DFT results

crystal & space group & system & method & remark & result \\
\hline
BaSn$_2$S$_3$ & P2$_1$/m & hole transport & HSE06 + SOC & - & Seebeck coefficient at 600 K (doping 1e+18 per cm³) 547 μV/K; Seebeck coefficient at 600 K (doping 1e+19 per cm³) 350 μV/K; Seebeck coefficient at 600 K (doping 1e+20 per cm³) 163 μV/K \\
Ag$_3$PSe$_4$ & Pmn2$_1$ & free carriers (electrons) & r2SCAN + SOC & The undoped crystal's own electrons and holes change the coefficient by 10 μV/K or more up to 10¹⁸ per cm³ at 900 K, and the second set's often at heavier doping and lower temperature too. Those values hang on the gap, and on giving electrons and holes the same relaxation time. r2SCAN usually makes a gap too narrow. HSE06 gives these bands a gap of 1.40 eV & Seebeck coefficient at 600 K (doping 1e+18 per cm³) -375 μV/K; Seebeck coefficient at 600 K (doping 1e+19 per cm³) -190 μV/K; Seebeck coefficient at 600 K (doping 1e+20 per cm³) -80 μV/K \\
Ba$_2$Y$_2$O$_5$ & P4/mmm & free carriers (electrons) & HSE06 + SOC & - & Seebeck coefficient at 600 K (doping 1e+18 per cm³) -543 μV/K; Seebeck coefficient at 600 K (doping 1e+19 per cm³) -347 μV/K; Seebeck coefficient at 600 K (doping 1e+20 per cm³) -163 μV/K; Seebeck coefficient at 600 K (doping 1e+21 per cm³) -53 μV/K \\
KDyS$_2$ & R-3m & free carriers (electrons) & HSE06 hybrid DFT & - & Seebeck coefficient at 600 K (doping 1e+18 per cm³) -622 μV/K; Seebeck coefficient at 600 K (doping 1e+19 per cm³) -424 μV/K; Seebeck coefficient at 600 K (doping 1e+20 per cm³) -232 μV/K; Seebeck coefficient at 600 K (doping 1e+21 per cm³) -81 μV/K \\